Computed values

| Compound | Space group | Functional | Cell volume (Z = 2) [Å³] |
|---|---|---|---|
| InGa2Al3As4Sb2 | Cm | DFT-HSE06 | 619.4 |